DFT results

## MoMn$_{2}$PtN [P4/mmm]
DFT-r2SCAN results
convex hull distance ΔE$_{hull}$: 139 meV atom⁻¹
cohesive energy (E$_{coh}$): 4.97 eV atom⁻¹
density of states at the Fermi level: 0.71 per eV per atom
band value of the electronic specific heat coefficient: 8.35 mJ/(mol K²)
density: 10.67 g/cc
formation enthalpy with spin-orbit coupling: -0.451 eV atom⁻¹

## Cu$_{6}$Zn$_{3}$Ga$_{2}$ [C2/m]
DFT-r2SCAN results
convex hull distance ΔE$_{hull}$: 87 meV atom⁻¹
cohesive energy (E$_{coh}$): 3.08 eV atom⁻¹
density of states at the Fermi level: 0.20 per eV per atom
band value of the electronic specific heat coefficient: 5.1 mJ/(mol K²)
density: 8.27 g/cc

## melt-quenched amorphous Ge$_{48}$S$_{37}$Se$_{15}$
r2SCAN+rVV10 results
remark: a learned potential made the glass
S$_{vib}$ at room temperature: 4.20 k_B per atom
phonon zero-point energy: 33.7 meV atom⁻¹

## Sc$_{6}$C$_{2}$AsSe$_{3}$ [C2/m]
DFT-r2SCAN results
convex hull distance ΔE$_{hull}$: 22 meV atom⁻¹
cohesive energy (E$_{coh}$): 5.65 eV atom⁻¹
density of states at the Fermi level: 0.22 per eV per atom
band value of the electronic specific heat coefficient: 6.2 mJ/(mol K²)
density: 4.72 g/cc

## La8PdGe5 [I-4]
DFT-r2SCAN results
convex hull distance ΔE$_{hull}$: 31 meV atom⁻¹
cohesive energy (E$_{coh}$): 4.83 eV atom⁻¹
density of states at the Fermi level: 0.34 per eV per atom
band value of the electronic specific heat coefficient: 11.3 mJ/(mol K²)
density: 6.40 g/cc

## CaRhZn$_{11}$ [C2/m]
DFT-r2SCAN results
convex hull distance ΔE$_{hull}$: 35 meV atom⁻¹
cohesive energy (E$_{coh}$): 2.06 eV atom⁻¹
density of states at the Fermi level: 0.39 per eV per atom
band value of the electronic specific heat coefficient: 12.1 mJ/(mol K²)
density: 7.17 g/cc

## Ta$_{2}$VMn$_{2}$Co [Cmcm]
PBEsol+DMFT results
Sommerfeld coefficient γ: 24.702 mJ/(mol K²)

## Ti$_{4}$VAu$_{3}$ [P4/mmm]
DFT-r2SCAN results
convex hull distance ΔE$_{hull}$: 59 meV atom⁻¹
cohesive energy (E$_{coh}$): 4.55 eV atom⁻¹
density of states at the Fermi level: 0.93 per eV per atom
band value of the electronic specific heat coefficient: 17.44 mJ/(mol K²)
density: 10.45 g/cc
formation enthalpy with spin-orbit coupling: -0.367 eV atom⁻¹

## TaVO$_{4}$ [P2$_{1}$/c]
r2SCAN+U results
phonon entropy at 50 K: 6.0 J/(mol K)
phonon entropy at 100 K: 23.4 J/(mol K)
phonon entropy at 200 K: 67.8 J/(mol K)
phonon entropy at 298 K: 107.4 J/(mol K)
phonon entropy at 600 K: 196.2 J/(mol K)
phonon entropy at 1000 K: 268.8 J/(mol K)

## Ti4VMn5 [P4/mmm]
DFT-r2SCAN results
convex hull distance ΔE$_{hull}$: 1 meV atom⁻¹
cohesive energy (E$_{coh}$): 4.10 eV atom⁻¹
density of states at the Fermi level: 0.75 per eV per atom
band value of the electronic specific heat coefficient: 17.7 mJ/(mol K²)
density: 6.27 g/cc

## PtSn with 3 of 10 Sn atoms replaced by Pb
DFT-r2SCAN results
volume change on formation from the elements: -4.90 %
formation energy (E$_{form}$): -0.560 eV/atom
ΔE vs. competing phases: 0.00022 eV/atom

## InHfSbO$_{6}$ [P$\bar{3}$1c]
DFT-r2SCAN results
C$_{V}$ at 50 K: 26.1 J/(mol K)
C$_{V}$ at 100 K: 66.6 J/(mol K)
C$_{V}$ at 200 K: 131.4 J/(mol K)
C$_{V}$ at 298 K: 169.2 J/(mol K)
C$_{V}$ at 600 K: 207.0 J/(mol K)
C$_{V}$ at 1000 K: 217.8 J/(mol K)

## NbIr$_{2}$ [I4$_{1}$/amd]
DFT-r2SCAN results
convex hull distance ΔE$_{hull}$: 14 meV atom⁻¹
cohesive energy (E$_{coh}$): 7.53 eV atom⁻¹
density of states at the Fermi level: 0.53 per eV per atom
band value of the electronic specific heat coefficient: 3.72 mJ/(mol K²)
density: 17.34 g/cc
formation enthalpy with spin-orbit coupling: -0.634 eV atom⁻¹

## MgCoTeO$_{6}$ [P$\bar{3}$1c]
r2SCAN+U results
phonon entropy at 50 K: 5.4 J/(mol K)
phonon entropy at 100 K: 24.3 J/(mol K)
phonon entropy at 200 K: 80.1 J/(mol K)
phonon entropy at 298 K: 135.0 J/(mol K)
phonon entropy at 600 K: 263.7 J/(mol K)
phonon entropy at 1000 K: 371.7 J/(mol K)

## CsTl5Bi2 [Immm]
r2SCAN+rVV10 results
convex hull distance ΔE$_{hull}$: 51 meV atom⁻¹
cohesive energy (E$_{coh}$): 2.32 eV atom⁻¹
density of states at the Fermi level: 0.40 per eV per atom
band value of the electronic specific heat coefficient: 7.60 mJ/(mol K²)
density: 9.15 g/cc
formation enthalpy with spin-orbit coupling: -0.138 eV atom⁻¹

## MnCu$_{4}$Sn [F$\bar{4}$3m]
r2SCAN, quasi-harmonic to first order, at constant pressure, with the electrons' part, if any results
r2SCAN-calculated heat capacity Cp at room temperature: 148.2 J/(mol K)